Calculated properties

According to HSE03, Ti3Al2 in R-3m has a net moment per formula unit of 1.56 μB. At the r2SCAN level, In4Sn3 in R-3m shows a net moment per formula unit of 0.00 μB. According to SCAN, NiCo2B in Pnma has a net moment per formula unit of 3.08 μB. According to r2SCAN, CaLaAgS3 in Pnma has a net moment per formula unit of 0.00 μB. According to r2SCAN, Li4Ca2MgSi2N6 in C2/m has a net moment per formula unit of 0.00 μB. At the r2SCAN level, FeB-type ZrGe shows a net moment per formula unit of 0.00 μB. According to PBE+U, LiCuCoF6 in Cmm2 (remark: another spin order may be lower) has a net moment per formula unit of 1.00 μB. At the r2SCAN level, Hf4CoPd5Sn4 in P-42m shows a net moment per formula unit of 0.00 μB. At the BEEF-vdW level, Fe2Co5Ni in I4/mmm shows a net moment per formula unit of 14.10 μB. According to r2SCAN+D4, Mo2BTeSe4 in P-3m1 has a net moment per formula unit of 0.00 μB. At the PBE+D3 level, Fe2TiO4 in Imma (remark: D3 may have made this false) shows a net moment per formula unit of 0.18 μB. According to r2SCAN+rVV10, MnC6I2 in P-3m1 (remark: the magnetic order is undecided) has a net moment per formula unit of 5.00 μB. According to HSE06, delafossite CuScO2 in R-3m has a net moment per formula unit of 0.00 μB. At the r2SCAN+U+rVV10 level, TiNbV2O9Cl in P4/n shows a net moment per formula unit of 0.00 μB. According to r2SCAN+rVV10, Rb2CrCl4 in P21/c has a net moment per formula unit of 0.00 μB. According to r2SCAN+rVV10, BiCdO2Br in Amm2 has a net moment per formula unit of 0.00 μB. According to TPSS, IrMn in P4/mmm has a net moment per formula unit of 0.00 μB. According to r2SCAN, olivine-type CaMnGeO4 has a net moment per formula unit of 0.00 μB. At the r2SCAN level, Tl2CO3·H2O in P1 shows a net moment per formula unit of 0.00 μB. At the r2SCAN level, Ta2Co3IrGa2 in P-4m2 shows a net moment per formula unit of 4.0 μB. According to r2SCANh, CoTiO3 in R-3 (remark: in its own antiferromagnetic order) has a net moment per formula unit of 0.00 μB. According to r2SCAN, PuOsB4 in Pbam has a net moment per formula unit of 0.00 μB. At the r2SCAN level, CaFeAs2 in P21/m shows a net moment per formula unit of 0.00 μB. According to r2SCANh, La11In8Ga12HfO48 in F222 has a net moment per formula unit of 0.00 μB. At the r2SCAN level, Cu5NbO4 in P1 (remark: the magnetic order is undecided) shows a net moment per formula unit of 0.46 μB. According to r2SCAN, In2WO6 in P21212 has a net moment per formula unit of 0.00 μB. At the r2SCAN level, NiVO4 in P2/c (remark: another spin order may be lower) shows a net moment per formula unit of 1.00 μB. At the LDA (VWN) level, Au3Mn2 in I4/mmm (remark: not the ground state) shows a net moment per formula unit of 7.92 μB. At the r2SCAN+rVV10 level, Cs7SiAs7SeS14 in P1 shows a net moment per formula unit of 0.00 μB. According to r2SCAN, antifluorite Na2S has a net moment per formula unit of 0.00 μB. According to r2SCAN, Ca10(O2)(PO4)6 in P-3 has a net moment per formula unit of 0.00 μB. According to PBE, Ta3Mn8Al in P3m1 has a net moment per formula unit of 0.00 μB.